DFT results

Compound  Symmetry  System  Method  Remark  Result
BaSi₆/Ga₂AsP (001) metal-semiconductor junction  -  -  r²SCAN with HSE06 band edges  this method failed its lab check  electron Schottky barrier 1.42 eV; hole Schottky barrier 0.39 eV
Pd₃SnO₆  Cmmm  -  r2SCAN  -  ρ × λ (worst axis) 331 ×10⁻¹⁶ Ω m²
Ni₄Zn₃Si  P4/mmm  -  r2SCAN  -  average net Bader charge per Ni atom -0.33 e; average net Bader charge per Zn atom 0.24 e; average net Bader charge per Si atom 0.61 e
ZrSeS  P3m1  -  HSEsol  -  E_f -1.66 eV atom⁻¹
ThPa2Te2  I4/mmm  -  r²SCAN+rVV10  -  E_f -0.63 eV atom⁻¹
CsKCeBr₆  P3̄1c  -  r²SCAN+rVV10 shifted to the HSE06 gap  -  zero-frequency electronic refractive index 1.75; ion-clamped dielectric constant 3.07; RI at 589 nm 1.85; long-wavelength birefringence 0.000; 589 nm birefringence 0.004; direct absorption edge (α = 1 μm⁻¹) 2.85 eV
BaPt₆Sb₄  I4̄2m  -  r2SCAN  -  volume-normalized absorption cross section of a small nanosphere in water (400–700 nm) 16 μm²/μm³; volume-normalized absorption cross section of a small nanosphere in water (700–1350 nm) 5.7 μm²/μm³
C₃₂H₂₂F₁₀N₂O₆  P1̄  fluorine vacancy (VF), on the 2i (0.4, 0.01, 0.69) site  r²SCAN+rVV10 with HSE06 band edges  -  zero-phonon line for hole capture in charge state -1 2.01 eV; Franck–Condon relaxation energy on hole trapping by the -1 charge state 0.49 eV; mean phonon energy ħω for hole capture at q = -1 127 meV; classical nonradiative hole-trapping barrier (defect charge -1 before capture) 1.18 eV; vertical emission energy for radiative hole capture by the -1 state 1.52 eV; full width at half maximum of the emission band at 300 K for hole capture at charge -1 0.59 eV
HfNb(PO₄)₃  R3c  mobile holes (h⁺)  HSE06+SOC  The holes are so heavy that they may hop rather than move in bands, which the calculation assumes  thermopower at 600 K for a doping level of 1e+18 cm⁻³ 801 μV K⁻¹; thermopower at 600 K for a doping level of 1e+19 cm⁻³ 603 μV K⁻¹; thermopower at 600 K for a doping level of 1e+20 cm⁻³ 404 μV K⁻¹; thermopower at 600 K for a doping level of 1e+21 cm⁻³ 205 μV K⁻¹
ordered In₀.₂₅Ga₀.₇₅N (120)  Pmn2₁  -  r2SCAN  -  specific surface energy 1.78 J m⁻²
Ba₂CuZn₄Ga₃  P4̄m2  -  r2SCAN  -  plasma frequency 4.17 eV; Fermi-surface rms average of v_F 6.01 ×10⁵ m/s; λ × ρ_0 18.0 ×10⁻¹⁶ Ω m²; smallest principal plasma frequency 3.07 eV; ħω_p (max) 4.63 eV; ρλ along the most favorable axis 14.6 ×10⁻¹⁶ Ω m²
Na₃Li₃CdCl₈  R3̄m  -  r²SCAN shifted to the HSE06 gap  -  ordinary refractive index at 589 nm 1.70; index of refraction for c-polarized light (589 nm) 1.69